compound, space group, functional, result
tetragonal zircon BiVO4, I41/amd, RPBE, unit cell volume 365.0 Å³; number of formula units Z 4; volume per atom 15.21 Å³
O5SnW, Amm2, r2SCAN, unit cell volume 194.9 Å³; number of formula units Z 2
HgC3N2H6Cl2, Fddd, r2SCAN+rVV10, unit cell volume (224 atoms) 2495 Å³
Ga3P4Sb, P3m1, GFN1-xTB (tight binding), unit cell volume 188.7 Å³; number of atoms in the cell 8; volume per atom 23.58 Å³
CeCmO4, I4_1/amd, r2SCAN, unit cell volume 317.5 Å³; number of atoms in the cell 24
Mo3Pt2Ta3, R32, r2SCAN, unit cell volume (hexagonal axes) 392.5 Å³; number of atoms in the cell 24
Cs2GeO5Ti, R3, r2SCAN, "unit cell volume (hexagonal axes, 27 atoms) 615.3 Å³; volume per atom 22.79 Å³"
HfCdGa2, P4/mmm, LDA, unit cell volume 68.08 Å³; number of formula units Z 1
InPrTe2, R-3m, r2SCAN+rVV10, unit cell volume (hexagonal axes) 423.8 Å³; number of atoms in the cell 12
Na2AuCl, Fm-3m, PET-OMat-S (machine-learned potential), unit cell volume (Z = 4) 378.5 Å³
LaNbO6Pb2, Pmm2, PBE, unit cell volume (Z = 1) 182.8 Å³
C7H4NCl, Pmm2, r2SCAN+D4, unit cell volume 246.6 Å³; number of formula units Z 1